Simulation summary

Sr8CoBi3N3 [P4/mmm] / r2SCAN+rVV10 / volume of the unit cell: 399.4 Å³ / number of atoms in the cell: 15 / volume per atom: 26.63 Å³
CdInAlTe4 [I-4] / r2SCAN / unit cell volume (14 atoms): 481.6 Å³
Nb2GaSb3 [P-4m2] / HISS / volume of the conventional unit cell: 119.3 Å³ / number of atoms in the cell: 6 / volume per atom: 19.89 Å³
Tl3OI [Pm-3m] / revTPSS / volume of the unit cell: 146.4 Å³ / number of formula units Z: 1
orthorhombic lanthanum scandate [Pnma] / r2SCAN+rVV10 / cell volume (Z = 4): 264.2 Å³
Co2Sc2Se5 [P-1] / r2SCAN+rVV10 / volume of the conventional unit cell (Z = 4): 806.8 Å³
CmO2 [Fm-3m] / LDA+U / volume of the unit cell (12 atoms): 156.0 Å³
La2BrCl2 [C2/m] / r2SCAN / volume of the unit cell: 680.6 Å³ / number of atoms in the cell: 20
SrLaTaO5 [C2] / r2SCAN+rVV10 / cell volume: 434.9 Å³ / number of atoms in the cell: 32 / volume per atom: 13.59 Å³
KIn2GaI4 [P2/m] / GAM / conventional cell volume (8 atoms): 373.0 Å³
LiSr2AlAs2Se [P2/m] / r2SCAN / volume of the conventional unit cell: 351.1 Å³ / number of formula units Z: 2
CaPdPtGe2 [I-4m2] / AM05 / unit cell volume: 184.0 Å³ / number of atoms in the cell: 10